{"compound": "orthorhombic ordered Hf₀.₅Ti₀.₅O₂", "space_group": "P2₁2₁2, orthorhombic", "method": "DFT (r2SCAN)", "isochoric heat capacity C_V at T = 50 K [J/(mol K)]": 7.2, "isochoric heat capacity C_V at T = 100 K [J/(mol K)]": 20.7, "isochoric heat capacity C_V at T = 200 K [J/(mol K)]": 43.8, "isochoric heat capacity C_V at T = 298 K [J/(mol K)]": 56.4, "isochoric heat capacity C_V at T = 600 K [J/(mol K)]": 69.0, "isochoric heat capacity C_V at T = 1000 K [J/(mol K)]": 72.6}